Formula & Symmetry & Theory & Result \\
\hline
Ti$_2$SiMoC$_4$ & P3m1, No. 156 & DFT (PBEsol) & cell volume (Z = 2) 194.1 Å³ \\
Hf$_3$NbAl$_2$C$_2$ & P3m1, No. 156 & MACE-MPA-0 (machine-learned potential) & cell volume (Z = 1) 129.4 Å³; volume per atom 16.17 Å³ \\
Ni$_2$In$_3$ & P$\bar{3}$m1, No. 164 & BEEF-vdW & cell volume 93.32 Å³; number of atoms in the cell 5 \\
VNiGe$_2$Si$_2$ & F222, No. 22 & DFT (PBE) & cell volume (24 atoms) 334.2 Å³; volume per atom 13.93 Å³ \\